DFT results

Crystal & Symmetry & Case & Theory & Remark & Result \\
\hline
BaSrF$_4$ & I4$_1$/amd & valence-band holes & r2SCAN + spin-orbit coupling & The holes are so heavy that they may hop rather than move in bands, which the calculation assumes & Seebeck coefficient at 600 K (doping 1e+18 per cm³) 875 μV/K; Seebeck coefficient at 600 K (doping 1e+19 per cm³) 677 μV/K; Seebeck coefficient at 600 K (doping 1e+20 per cm³) 479 μV/K; Seebeck coefficient at 600 K (doping 1e+21 per cm³) 280 μV/K \\
Ba$_3$Sc$_4$O$_9$ & R$\bar{3}$ & valence-band holes & r2SCAN + spin-orbit coupling & - & Seebeck coefficient at 600 K (doping 1e+18 per cm³) 745 μV/K; Seebeck coefficient at 600 K (doping 1e+19 per cm³) 547 μV/K; Seebeck coefficient at 600 K (doping 1e+20 per cm³) 354 μV/K; Seebeck coefficient at 600 K (doping 1e+21 per cm³) 188 μV/K \\
Ag$_2$BeSiTe$_4$ & I$\bar{4}$ & valence-band holes & HSE06 + spin-orbit coupling & - & Seebeck coefficient at 600 K (doping 1e+18 per cm³) 515 μV/K; Seebeck coefficient at 600 K (doping 1e+19 per cm³) 324 μV/K; Seebeck coefficient at 600 K (doping 1e+20 per cm³) 171 μV/K; Seebeck coefficient at 600 K (doping 1e+21 per cm³) 71 μV/K \\
LiAgV$_2$O$_4$F$_4$ & P2/c & valence-band holes & r2SCAN + spin-orbit coupling & The holes are so heavy that they may hop rather than move in bands, which the calculation assumes & Seebeck coefficient at 600 K (doping 1e+18 per cm³) 870 μV/K; Seebeck coefficient at 600 K (doping 1e+19 per cm³) 671 μV/K; Seebeck coefficient at 600 K (doping 1e+20 per cm³) 473 μV/K; Seebeck coefficient at 600 K (doping 1e+21 per cm³) 276 μV/K \\
Sb2Te5 & C2/m & electrons & HSE06 + spin-orbit coupling & - & Seebeck coefficient at 600 K (doping 1e+18 per cm³) -425 μV/K; Seebeck coefficient at 600 K (doping 1e+19 per cm³) -274 μV/K; Seebeck coefficient at 600 K (doping 1e+20 per cm³) -124 μV/K \\
ZnGaPS & R3m & valence-band holes & HSE06 + spin-orbit coupling & - & Seebeck coefficient at 600 K (doping 1e+18 per cm³) 591 μV/K; Seebeck coefficient at 600 K (doping 1e+19 per cm³) 395 μV/K; Seebeck coefficient at 600 K (doping 1e+20 per cm³) 212 μV/K; Seebeck coefficient at 600 K (doping 1e+21 per cm³) 79 μV/K \\
CaGe$_3$S$_4$ & Cmcm & conduction electrons & r2SCAN + spin-orbit coupling & The undoped crystal's own electrons and holes change the coefficient by 10 μV/K or more up to 10¹⁸ per cm³ at 900 K, and the second set's often at heavier doping and lower temperature too. Those values hang on the gap, and on giving electrons and holes the same relaxation time. r2SCAN usually makes a gap too narrow. HSE06 gives these bands a gap of 1.10 eV & Seebeck coefficient at 600 K (doping 1e+18 per cm³) -547 μV/K; Seebeck coefficient at 600 K (doping 1e+19 per cm³) -354 μV/K; Seebeck coefficient at 600 K (doping 1e+20 per cm³) -197 μV/K; Seebeck coefficient at 600 K (doping 1e+21 per cm³) -101 μV/K \\
La$_3$YZr$_4$O$_{14}$ & R$\bar{3}$m & conduction electrons & HSE06 + spin-orbit coupling & - & Seebeck coefficient at 600 K (doping 1e+18 per cm³) -558 μV/K; Seebeck coefficient at 600 K (doping 1e+19 per cm³) -361 μV/K; Seebeck coefficient at 600 K (doping 1e+20 per cm³) -177 μV/K; Seebeck coefficient at 600 K (doping 1e+21 per cm³) -43 μV/K \\
ZrGeF$_6$ & P2/c & valence-band holes & HSE06 + spin-orbit coupling & - & Seebeck coefficient at 600 K (doping 1e+18 per cm³) 741 μV/K; Seebeck coefficient at 600 K (doping 1e+19 per cm³) 543 μV/K; Seebeck coefficient at 600 K (doping 1e+20 per cm³) 346 μV/K; Seebeck coefficient at 600 K (doping 1e+21 per cm³) 163 μV/K \\
arsenopyrite-type rhodium diphosphide & P2$_1$/c & valence-band holes & HSE06 + spin-orbit coupling & - & Seebeck coefficient at 600 K (doping 1e+18 per cm³) 619 μV/K; Seebeck coefficient at 600 K (doping 1e+19 per cm³) 423 μV/K; Seebeck coefficient at 600 K (doping 1e+20 per cm³) 233 μV/K; Seebeck coefficient at 600 K (doping 1e+21 per cm³) 85 μV/K \\
Sn(SCN)F & Pnma & holes & HSE06 + spin-orbit coupling & - & Seebeck coefficient at 600 K (doping 1e+18 per cm³) 677 μV/K; Seebeck coefficient at 600 K (doping 1e+19 per cm³) 479 μV/K; Seebeck coefficient at 600 K (doping 1e+20 per cm³) 286 μV/K; Seebeck coefficient at 600 K (doping 1e+21 per cm³) 116 μV/K \\
Ba$_5$Ta$_4$O$_{15}$ & P$\bar{3}$m1 & conduction electrons & HSE06 + spin-orbit coupling & - & Seebeck coefficient at 600 K (doping 1e+18 per cm³) -634 μV/K; Seebeck coefficient at 600 K (doping 1e+19 per cm³) -437 μV/K; Seebeck coefficient at 600 K (doping 1e+20 per cm³) -248 μV/K; Seebeck coefficient at 600 K (doping 1e+21 per cm³) -110 μV/K \\
defect chalcopyrite HgGa2S4 & I-4 & holes & HSE06 + spin-orbit coupling & - & Seebeck coefficient at 600 K (doping 1e+18 per cm³) 754 μV/K; Seebeck coefficient at 600 K (doping 1e+19 per cm³) 556 μV/K; Seebeck coefficient at 600 K (doping 1e+20 per cm³) 360 μV/K; Seebeck coefficient at 600 K (doping 1e+21 per cm³) 175 μV/K \\
gallium vanadate (GaVO$_4$) & I$\bar{4}$ & valence-band holes & r2SCAN + spin-orbit coupling & The holes are so heavy that they may hop rather than move in bands, which the calculation assumes & Seebeck coefficient at 600 K (doping 1e+18 per cm³) 890 μV/K; Seebeck coefficient at 600 K (doping 1e+19 per cm³) 692 μV/K; Seebeck coefficient at 600 K (doping 1e+20 per cm³) 494 μV/K; Seebeck coefficient at 600 K (doping 1e+21 per cm³) 294 μV/K \\
suredaite (PbSnS$_3$) & - & conduction electrons & r2SCAN + spin-orbit coupling & The undoped crystal's own electrons and holes change the coefficient by 10 μV/K or more up to 10¹⁸ per cm³ at 900 K, and the second set's often at heavier doping and lower temperature too. Those values hang on the gap, and on giving electrons and holes the same relaxation time. r2SCAN usually makes a gap too narrow. HSE06 gives these bands a gap of 1.56 eV & Seebeck coefficient at 600 K (doping 1e+18 per cm³) -667 μV/K; Seebeck coefficient at 600 K (doping 1e+19 per cm³) -469 μV/K; Seebeck coefficient at 600 K (doping 1e+20 per cm³) -274 μV/K; Seebeck coefficient at 600 K (doping 1e+21 per cm³) -96 μV/K \\
LaAgTiO4 & P4/nmm & electrons & HSE06 + spin-orbit coupling & - & Seebeck coefficient at 600 K (doping 1e+18 per cm³) -551 μV/K; Seebeck coefficient at 600 K (doping 1e+19 per cm³) -354 μV/K; Seebeck coefficient at 600 K (doping 1e+20 per cm³) -164 μV/K \\
LiNbO3-type magnesium metatitanate & - & valence-band holes & HSE06 + spin-orbit coupling & - & Seebeck coefficient at 600 K (doping 1e+18 per cm³) 784 μV/K; Seebeck coefficient at 600 K (doping 1e+19 per cm³) 586 μV/K; Seebeck coefficient at 600 K (doping 1e+20 per cm³) 389 μV/K; Seebeck coefficient at 600 K (doping 1e+21 per cm³) 205 μV/K \\
SrTaSbO$_6$ & P$\bar{3}$1c & valence-band holes & r2SCAN + spin-orbit coupling & The holes are so heavy that they may hop rather than move in bands, which the calculation assumes & Seebeck coefficient at 600 K (doping 1e+18 per cm³) 847 μV/K; Seebeck coefficient at 600 K (doping 1e+19 per cm³) 648 μV/K; Seebeck coefficient at 600 K (doping 1e+20 per cm³) 450 μV/K; Seebeck coefficient at 600 K (doping 1e+21 per cm³) 253 μV/K \\
ZnSn$_2$O$_5$ & Cmcm & valence-band holes & HSE06 + spin-orbit coupling & - & Seebeck coefficient at 600 K (doping 1e+18 per cm³) 753 μV/K; Seebeck coefficient at 600 K (doping 1e+19 per cm³) 555 μV/K; Seebeck coefficient at 600 K (doping 1e+20 per cm³) 356 μV/K; Seebeck coefficient at 600 K (doping 1e+21 per cm³) 160 μV/K \\
Ag$_2$CdGeTeSe$_3$ & Cm & conduction electrons & HSE06 + spin-orbit coupling & - & Seebeck coefficient at 600 K (doping 1e+18 per cm³) -295 μV/K; Seebeck coefficient at 600 K (doping 1e+19 per cm³) -129 μV/K; Seebeck coefficient at 600 K (doping 1e+20 per cm³) -53 μV/K \\
magnesium trifluoromethanesulfonate (MgC$_2$S$_2$O$_6$F$_6$) & R$\bar{3}$ & valence-band holes & HSE06 + spin-orbit coupling & The holes are so heavy that they may hop rather than move in bands, which the calculation assumes & Seebeck coefficient at 600 K (doping 1e+18 per cm³) 885 μV/K; Seebeck coefficient at 600 K (doping 1e+19 per cm³) 686 μV/K; Seebeck coefficient at 600 K (doping 1e+20 per cm³) 488 μV/K; Seebeck coefficient at 600 K (doping 1e+21 per cm³) 287 μV/K \\
Zn$_3$Al$_2$Se$_6$ & R3 & valence-band holes & r2SCAN + spin-orbit coupling & - & Seebeck coefficient at 600 K (doping 1e+18 per cm³) 655 μV/K; Seebeck coefficient at 600 K (doping 1e+19 per cm³) 457 μV/K; Seebeck coefficient at 600 K (doping 1e+20 per cm³) 264 μV/K; Seebeck coefficient at 600 K (doping 1e+21 per cm³) 104 μV/K \\
In2Se3 & Imm2 & holes & r2SCAN + spin-orbit coupling & The undoped crystal's own electrons and holes change the coefficient by 10 μV/K or more up to 10¹⁸ per cm³ at 600 K and up to 10¹⁹ at 900 K, and the second set's often at heavier doping and lower temperature too. Those values, of which some even have their sign reversed, hang on the gap, and on giving electrons and holes the same relaxation time. r2SCAN usually makes a gap too narrow. HSE06 gives these bands a gap of 1.14 eV & Seebeck coefficient at 600 K (doping 1e+18 per cm³) 629 μV/K; Seebeck coefficient at 600 K (doping 1e+19 per cm³) 446 μV/K; Seebeck coefficient at 600 K (doping 1e+20 per cm³) 249 μV/K; Seebeck coefficient at 600 K (doping 1e+21 per cm³) 72 μV/K \\